DFT-r2SCAN run on K3Gd(PO4)2 (space group P21/m, monoclinic) finished: opposite-spin valence band edge below the VBM = 0.02 eV, opposite-spin CBM relative to the overall CBM = 1.18 eV
r²SCAN+U run on NaV3O7 (space group C2, monoclinic) finished: opposite-spin valence band edge below the VBM = 2.08 eV, opposite-spin CBM relative to the overall CBM = 0.53 eV
r²SCAN+U run on MgNiFe4O8 (space group R3m, rhombohedral) finished: opposite-spin valence band edge below the VBM = 0.77 eV, opposite-spin CBM relative to the overall CBM = 0.45 eV
r²SCAN+rVV10 run on C14H26CuO20S2 (space group P-1, triclinic) finished: opposite-spin valence band edge below the VBM = 0.00 eV, opposite-spin CBM relative to the overall CBM = 1.64 eV
DFT-r2SCAN run on FrCr5Se8 (space group C2/m, monoclinic) finished: opposite-spin valence band edge below the VBM = 0.25 eV, opposite-spin CBM relative to the overall CBM = 0.82 eV
DFT-r2SCAN run on K3AgF7 (space group Cm, monoclinic) finished: opposite-spin valence band edge below the VBM = 0.01 eV, opposite-spin CBM relative to the overall CBM = 0.10 eV
r²SCAN+U run on K4SmNp3O12 (space group P-1, triclinic) finished: opposite-spin valence band edge below the VBM = 1.02 eV, opposite-spin CBM relative to the overall CBM = 0.09 eV
r²SCAN+U run on Li4TiF7 (space group Imm2, orthorhombic) finished: opposite-spin valence band edge below the VBM = 4.39 eV, opposite-spin CBM relative to the overall CBM = 0.68 eV
r²SCAN+U run on Ag3UI2F6 (space group C2/m, monoclinic) finished: opposite-spin valence band edge below the VBM = 0.00 eV, opposite-spin CBM relative to the overall CBM = 0.06 eV
r²SCAN+U+rVV10 run on GdCrCl6 (space group C2) finished: opposite-spin valence band edge below the VBM = 0.23 eV, opposite-spin CBM relative to the overall CBM = 1.12 eV
r²SCAN+rVV10 run on Eu8(CN)(CN2)3I9 (space group P3m1) finished: opposite-spin valence band edge below the VBM = 2.83 eV, opposite-spin CBM relative to the overall CBM = 0.32 eV
r²SCAN+rVV10 run on C14H18Cl2CrN2 (space group P-1, triclinic) finished: opposite-spin valence band edge below the VBM = 1.40 eV, opposite-spin CBM relative to the overall CBM = 0.11 eV